[r2SCAN+rVV10] P3121 GeO2(10-10) on F-43m ZnS(110): shortest distance across = 1.88 Å
[PBEsol] CaRbAs [P4/nmm, tetragonal]: static dielectric constant = 12.8
[r2SCAN] Pd15Fe4Cr [P4/mmm, tetragonal]: field gradient Vzz (Cr) = -1.26 ×10²¹ V/m², field gradient's asymmetry (Cr) = 0.00, quadrupole coupling size (Cr) = 4.57 MHz, highest NQR line (Cr) = 2.29 MHz
[r2SCAN + spin-orbit coupling] monoclinic Ga2S3 [Cc, monoclinic], electron transport: highest power factor over relaxation time (with a coefficient of at least 100 microvolt per K, 300 K) = 2.2 ×10¹⁰ W/(m K² s), highest power factor over relaxation time (with a coefficient of at least 100 microvolt per K, 600 K) = 6.2 ×10¹⁰ W/(m K² s)
[HSE06] Nb3YO6 [P-62m, hexagonal]: computed band gap = 1.93 eV
[r2SCAN] CuPt4Y2Si3 [P-4m2, tetragonal]: shear modulus = 22.3 GPa, Young's modulus = 64.1 GPa, Poisson ratio = 0.43, density = 10.7 g/cm³, hydrostatic bulk modulus = 161 GPa, universal anisotropy index = 28
[r2SCAN+U] bunsenite (NiO): elastic constant C33 = 395 GPa, elastic constant C44 = 92.1 GPa, elastic constant C66 = 92.1 GPa; vs observed: C44 105 GPa (NaCl-type, 296 K)
[r2SCAN+U] OsFe2Sr3O9 [P-3m1, trigonal]: volume = 12.2 Å³ per atom